{"formula": "(10-14)-oriented beta-B2Mo surface", "sg": "No. 166", "xc": "r²SCAN+rVV10", "WF [eV]": 4.8}
{"formula": "rhombohedral CaTiF6 (calcium titanium fluoride)", "sg": "No. 148", "xc": "r2SCAN", "E_above_hull [meV per atom]": 0.0, "cohesive energy [eV/atom]": 5.42, "volumetric mass density [g cm⁻³]": 2.54}
{"formula": "tetragonal Au2SiTe4Zn", "sg": "No. 121", "xc": "r²SCAN+rVV10", "mean Bader charge on zinc atoms [e]": 0.59, "mean Bader charge on gold atoms [e]": -0.26, "mean Bader charge on silicon atoms [e]": 0.78, "mean Bader charge on tellurium atoms [e]": -0.21}
{"formula": "tetragonal HgPb2STe2", "sg": "No. 139", "xc": "HSE06", "calculated energy band gap [eV]": 0.3}
{"formula": "orthorhombic In2Se (indium selenide)", "sg": "No. 63", "xc": "PET-OMat-S (machine-learned potential)", "lowest zone-center optical phonon frequency (negative if imaginary) [cm-1]": 27.77}
{"formula": "orthorhombic intermetallic MnCu3Au4", "sg": "No. 51", "xc": "r2SCAN", "(ρλ)_max (worst transport axis) [×10⁻¹⁶ Ω m²]": 13.3, "spin polarization of the current [%]": 49}
{"formula": "cubic intermetallic YScNiIr", "sg": "No. 216", "xc": "r2SCAN", "imaginary part of the interband dielectric function at 0.5 eV": 35, "imaginary part of the interband dielectric function at 0.75 eV": 50, "imaginary part of the interband dielectric function at 1 eV": 32, "imaginary part of the interband dielectric function at 1.25 eV": 18, "imaginary part of the interband dielectric function at 1.5 eV": 12, "imaginary part of the interband dielectric function at 2 eV": 9.1}
{"formula": "hexagonal C2Hf3Si", "sg": "No. 194", "xc": "r2SCAN", "bulk modulus B0 [GPa]": 190}
{"formula": "trigonal Mg5S2Te4Zn", "sg": "No. 156", "case": "+2.4% biaxial strain in the (0001) plane, other dimensions held", "xc": "HSE06", "calculated minimum direct energy gap [eV]": 2.448, "energy difference ΔE with respect to the unstrained lattice [meV per atom]": 10.01, "mean biaxial stress (tension positive) [GPa]": 2.188}
{"formula": "monoclinic Rb3NpO4(OH)2·H2O", "sg": "No. 14", "xc": "HSE06", "calculated direct band gap [eV]": 3.68, "calculated Eg (with SOC) [eV]": 3.31, "calculated min. direct gap (incl. SOC) [eV]": 3.31}
{"formula": "tetragonal BCu2S4Sr", "sg": "No. 121", "xc": "r2SCAN", "(ρλ)_max (worst transport axis) [×10⁻¹⁶ Ω m²]": 32.0, "spin polarization of the current [%]": -10}
{"formula": "tetragonal Bi2MgO4 (bismuth magnesium oxide)", "sg": "No. 135", "xc": "r²SCAN shifted to the HSE06 gap", "refractive index extrapolated to infinite wavelength": 2.13, "ε_inf": 4.55, "optical constant n at 589 nm": 2.22, "long-wavelength birefringence": 0.021, "birefringence at 589 nm": 0.025, "Abbe number Vd": 17}
{"formula": "scheelite-type MoO4Sr", "xc": "r²SCAN+rVV10", "bulk modulus B0 [GPa]": 78, "expt.": "bulk modulus 73 GPa"}
{"formula": "ScGa7N8", "sg": "Cm", "case": "Ga on Sc's site, in the growth that favours it most", "xc": "r²SCAN with HSE06 band edges", "remark": "Its formation energy is below zero at every Fermi level, so either the crystal takes up this defect in bulk, or a competing phase that would limit it isn't listed", "midgap formation energy [eV]": -1.23}
{"formula": "Ba2Ca2P2Se", "sg": "I4/mmm", "xc": "r²SCAN + SOC", "remark": "The undoped crystal's own electrons and holes change the coefficient by 10 μV/K or more up to 10¹⁸ per cm³ at 600 K and up to 10¹⁹ at 900 K, and the second set's often at heavier doping and lower temperature too. Those values, of which some even have their sign reversed, hang on the gap, and on giving electrons and holes the same relaxation time. r2SCAN usually makes a gap too narrow. HSE06 gives these bands a gap of 1.00 eV", "σ/τ at zero doping and T = 600 K [×10¹⁸ per Ω m s]": 0.0097, "σ/τ at zero doping and T = 900 K [×10¹⁸ per Ω m s]": 0.14}
{"formula": "tetragonal Ag2ZnSnTe4 (silver zinc tin telluride)", "sg": "No. 121", "xc": "r²SCAN+rVV10", "remark": "may be too low, without LO-TO splitting", "highest lattice vibrational frequency [cm-1]": 200}
{"formula": "Nb3S4 (10-10)/cubic SrZrO3 (110)", "xc": "r²SCAN+rVV10", "d_min (film–substrate) [Å]": 1.93, "interface dipole barrier [eV]": 0.37}
{"formula": "monoclinic As2H4NO7Sc", "sg": "No. 14", "xc": "r2SCAN", "mean Bader charge on nitrogen atoms [e]": -1.18, "mean Bader charge on hydrogen atoms [e]": 0.51, "mean Bader charge on scandium atoms [e]": 2.21, "mean Bader charge on arsenic atoms [e]": 2.86, "mean Bader charge on oxygen atoms [e]": -1.25}
{"formula": "tetragonal GeS4Si", "sg": "No. 82", "case": "Ge interstitial (Ge_i), in the growth that favours it most", "xc": "r²SCAN with HSE06 band edges", "remark": "further charges may be stable", "midgap formation energy [eV]": 1.93}
{"formula": "tetragonal Ag2InGaS4 (silver indium gallium sulfide)", "sg": "No. 82", "xc": "r2SCAN", "lowest zone-center optical phonon frequency (negative if imaginary) [cm-1]": 32.31}
{"formula": "trigonal SrPtWO6 (strontium platinum tungsten oxide)", "sg": "No. 149", "xc": "r2SCAN", "CBM effective mass [m₀]": 3.70}
{"formula": "MnZnGa4O8", "sg": "F-43m", "case": "-1% biaxial strain in the (111) plane", "xc": "PBEsol+DMFT", "largest paramagnetic-state d-shell local moment at long times [Bohr magnetons]": 4.827, "maximum instantaneous local moment of a d shell [Bohr magnetons]": 4.844}
{"formula": "rhombohedral SrCa2Pd7B2 (strontium calcium palladium boride)", "sg": "No. 166", "xc": "r2SCAN", "abs(CQ) for Ca [MHz]": 0.510, "frequency of the uppermost Ca NQR line [MHz]": 0.109, "zz component of the B electric-field-gradient tensor in its principal axis system [×10²¹ V/m²]": -0.50, "EFG asymmetry parameter η at the B site": 0.00, "abs(CQ) for B [MHz]": 0.488, "frequency of the uppermost B NQR line [MHz]": 0.244}
{"formula": "hexagonal Hf3IrAl3Si2 (hafnium iridium aluminum silicide)", "sg": "No. 189", "case": "(10-10) surface, 17.0 Å film", "xc": "HSE06", "electronic density of states near the Fermi level (within about 0.2 eV) [states/eV per atom]": 0.402}
{"formula": "Bi (0001) on a LaInO3 (001) (orthorhombic perovskite type) substrate", "xc": "r²SCAN+rVV10", "remark": "this method failed a lab check: a work of adhesion's change between two substrates", "separation work [J/m2]": 0.46, "adhesion work (no more than twice the surface energy of the metal) [J/m2]": 0.46, "wetting angle θ [degrees]": 62}
{"formula": "tetragonal FO4SeTl3", "sg": "No. 140", "xc": "PBEsol", "calculated minimum direct energy gap [eV]": 2.687}
{"formula": "hexagonal intermetallic Sr2IrAl3", "sg": "No. 194", "xc": "r2SCAN", "abs(CQ) for Al [MHz]": 9.78, "frequency of the uppermost Al NQR line [MHz]": 2.86}
{"formula": "trigonal CsInNpCl6 (cesium indium neptunium chloride)", "sg": "No. 149", "xc": "r²SCAN+U", "formation energy per atom [eV/atom]": -1.9}
{"formula": "trigonal Li3AgPb2Te4 (lithium silver lead telluride)", "sg": "No. 156", "xc": "r²SCAN+rVV10", "volumetric mass density [g cm⁻³]": 6.29, "decomposition energy ΔEd (compound minus competing phases) [meV per atom]": 26, "cohesive energy [eV/atom]": 3.14}
{"formula": "orthorhombic Sc3InO (scandium indium oxide)", "sg": "No. 63", "xc": "r2SCAN", "number of electrons in occupied 2p states per O atom": 4.9, "band center ε_2p − EF of occupied O states [eV]": -6.35}
{"formula": "monoclinic As2GeSr2", "sg": "No. 14", "xc": "mBEEF", "remark": "doubtful", "optical constant n at 589 nm": 3.555}
{"formula": "CaNiAlSi2", "sg": "I-4m2", "xc": "PBEsol", "electronic density of states near the Fermi level (within about 0.2 eV) [states/eV per atom]": 0.243, "G_VRH [GPa]": 65.00, "E_VRH [GPa]": 160.8, "single-crystal elastic constant C11 [GPa]": 173.8, "single-crystal elastic constant C12 [GPa]": 51.36, "single-crystal elastic constant C13 [GPa]": 62.69}